compound & space group & functional & Debye temperature from elastic constants [K] \\
\hline
Sc2TiGa & P4/mmm & DFT-HSE06 & 417.8 \\
RbZnP & P63/mmc & DFT-PBEsol & 295.6 \\